Calculated properties

HSE06 gives Rb2LiMoF6 (No. 225) a maximum spin magnetic moment on a single atom of 1.991 μB. M11 gives SrMnCl4 (No. 10) (in the unit cell of CaMnCl4) a maximum spin magnetic moment on a single atom of 4.779 μB. PBEsol gives CuBi2F8 (No. 12) a maximum spin magnetic moment on a single atom of 0.716 μB. PBEsol predicts that Cr5Ir (P4/mmm) (at 4 GPa) (remark: doubtful) has a maximum spin magnetic moment on a single atom of 0.291 μB. WC predicts that a (110) slab of Hf2Au3Cu (approximately 7 Å thick, with Hg on the outermost Au sites) (remark: doubtful: the run may have ended in a false, metastable or unconverged electronic or spin state) has a maximum spin magnetic moment on a single atom of 0.000 μB. r2SCAN+D3(BJ) predicts that Ca5VO6 (No. 12) (uniaxial strain ε = -1% along [010]) (remark: not the ground state) has a maximum spin magnetic moment on a single atom of 2.416 μB. PBEsol gives Mg2Y2MnS6 (C2/m) a maximum spin magnetic moment on a single atom of 4.264 μB. HSE06 gives MnGeO3 (Cmcm) (remark: not the ground state) a maximum spin magnetic moment on a single atom of 4.585 μB. As measured, MnGeO3 (orthopyroxene (enstatite type), Pbca) has an ordered moment of 4.37 μB (for Mn, 1.1 K, first Mn sublattice, neutron diffraction).